Simulation summary

Q: What does r2SCAN+U and HSE06 give for KCoO2 in P4/nmm?
A: The highest infrared-active longitudinal optical mode frequency is 792 cm⁻¹.

Q: What does r²SCAN give for the chlorine interstitial at the interface between SiO2 and the Si0.75Ge0.25(001) substrate (0.83×10¹⁴ cm⁻²) (remark: another sort of site lies lower; a nearly equal site gives another shift; includes band bending; an idealized interface; this method failed its lab check)?
A: The electron potential energy step due to the dopant, SiO2 side minus Si0.75Ge0.25 side is 0.26 eV.

Task: estimate the r²SCAN result for LaAu12Al6 in R-3m.
Answer: magnitude of the Al quadrupole coupling constant 3.23 MHz and highest nuclear quadrupole resonance frequency of aluminum 0.855 MHz

Task: estimate the r²SCAN result for a random mixed crystal of Ti2Ga0.75Ge0.25C in P63/mmc.
Answer: mean nearest-neighbor Ti–Ga bond distance 2.80 Å, mean nearest-neighbor Ti–Ge bond distance 2.79 Å, average NN distance d(Ga–Ga) 3.06 Å, mean nearest-neighbor Ga–Ge bond distance 3.09 Å and average NN distance d(Ge–Ge) 3.15 Å